Calculated properties

1. C$_9$H$_5$N (space group P$\bar{1}$, #2): HSE06+D3(BJ) unit cell volume (Z = 2) 334.7 Å³
2. tin zinc sulfide (SnZnS$_2$) (space group P4mm, #99): rev-vdW-DF2 unit cell volume 89.77 Å³, number of atoms in the cell 4, volume per atom 22.44 Å³
3. LaNiP (space group I41md): DFT (PBEsol) unit cell volume 221.3 Å³, number of atoms in the cell 12
4. Pd4Zn3Al (space group I4/mmm): DFT-LDA unit cell volume 213.9 Å³, number of atoms in the cell 16, volume per atom 13.37 Å³
5. SrCaO2 (space group R-3m): DFT-LDA unit cell volume (hexagonal axes) 174.8 Å³, number of formula units Z 3, volume per atom 14.57 Å³
6. BaSn$_5$ intermetallic (space group P6/mmm, #191): r2SCAN meta-GGA unit cell volume 182.5 Å³, number of formula units Z 1
7. LaPd4Hg (space group F-43m): BEEF-vdW unit cell volume 473.3 Å³, number of formula units Z 4, volume per atom 19.72 Å³
8. Mg7Cd8BeTe8Se8 (space group P1): HSEsol unit cell volume (32 atoms) 935.4 Å³
9. ScPt2Cd (space group I-4m2): r2SCAN+D3(BJ)-ATM+SOC unit cell volume (8 atoms) 134.6 Å³
10. RhCoAl2 (space group P4/mmm): r2SCAN meta-GGA (remark: doubtful) unit cell volume (Z = 4) 198.3 Å³
11. AlAs$_3$B$_2$GaP (space group Pm, #6): DFT (PBEsol) unit cell volume 139.4 Å³, number of formula units Z 1
12. Al2BN3 (space group P21): r2SCAN meta-GGA unit cell volume (24 atoms) 236.4 Å³
13. cubic double perovskite BYNO: LAK unit cell volume 627.9 Å³, number of formula units Z 4
14. CoFeTa4O12 (space group Cmmm): r2SCAN+U unit cell volume 416.2 Å³, number of formula units Z 2, volume per atom 11.56 Å³
15. thorium platinum germanide (ThPtGe) (space group F$\bar{4}$3m, #216): r2SCAN+rVV10 unit cell volume (Z = 4) 287.4 Å³
16. Au$_2$HgSiTe$_4$ (space group I$\bar{4}$2m, #121): DFT (PBEsol) unit cell volume (Z = 2) 483.9 Å³